Sb2AsS2 (C2/m), substitutional aluminum on the arsenic site, 1 of 6 replaced; B3PW91; calculated width of the largest electronic gap close to EF 0.968 eV; calculated highest occupied to lowest unoccupied eigenvalue gap 0.968 eV
PbTh3C2 (P63/mmc); the RPA on the volume (on r2SCAN's orbitals); RPA equilibrium volume 23.36 Å^3/atom
Ti8ZnBi2 (C2/m); r2SCAN; titanium 3d density of states at the Fermi energy per eV per titanium atom 0.63; zinc 3d density of states at the Fermi energy per eV per zinc atom 0.016; bismuth 6s density of states at the Fermi energy per eV per bismuth atom 0.013; bismuth 6p density of states at the Fermi energy per eV per bismuth atom 0.12
NbTa4VC6 (P-3m1); PBEsol; B0 333 GPa